{"formula": "CdPo", "sg": "No. 186", "case": "(11-20) surface", "xc": "GGA-PBEsol", "surface energy per unit area [J/m²]": 0.2}
{"formula": "MgSiAs2", "sg": "No. 21", "case": "(3 0 1) surface", "xc": "r²SCAN", "surface energy per unit area [J/m²]": 0.8}